Simulation summary

r2SCAN meta-GGA run on AlInF6 in P-31c finished: electron Frohlich coupling = 3.48, electron polaron binding = 214 meV, electron polaron mass = 1.3 m_e, hole Frohlich coupling = 9.32, mean longitudinal polar phonon = 58 meV
r2SCAN+rVV10 and r2SCAN run on CaLaPS in R3m finished: electron Frohlich coupling = 0.985, electron polaron binding = 38 meV, electron polaron mass = 0.45 m_e, hole Frohlich coupling = 1.43, hole polaron binding = 55 meV, hole polaron mass = 1.2 m_e
r2SCAN meta-GGA run on CuAuGa2O4 in P-6m2 finished: electron Frohlich coupling = 0.611, electron polaron binding = 42 meV, electron polaron mass = 0.52 m_e, hole Frohlich coupling = 1.12, hole polaron binding = 80 meV, hole polaron mass = 1.0 m_e
r2SCAN meta-GGA run on Cs2Al2O9As2 in P-1 finished: electron Frohlich coupling = 3.69, electron polaron binding = 134 meV, electron polaron mass = 1.1 m_e, mean longitudinal polar phonon = 35 meV
r2SCAN meta-GGA run on NbMg2LaN4 in Pmn2_1 finished: electron Frohlich coupling = 1.29, electron polaron binding = 89 meV, electron polaron mass = 0.90 m_e, hole Frohlich coupling = 2.45, hole polaron binding = 170 meV, hole polaron mass = 3.8 m_e
r2SCAN+rVV10 and r2SCAN run on Ga2TeS2 in I41md finished: electron Frohlich coupling = 0.668, electron polaron binding = 21 meV, electron polaron mass = 0.45 m_e, mean longitudinal polar phonon = 32 meV
r2SCAN+rVV10 and r2SCAN run on SmCsSiS4 in P2_12_12_1 finished: electron Frohlich coupling = 4.56, electron polaron binding = 120 meV, mean longitudinal polar phonon = 25 meV
r2SCAN+rVV10 and r2SCAN run on Ga2Mg3Se6 in R3 finished: electron Frohlich coupling = 0.717, electron polaron binding = 23 meV, electron polaron mass = 0.29 m_e, hole Frohlich coupling = 2.00, hole polaron binding = 67 meV, hole polaron mass = 2.7 m_e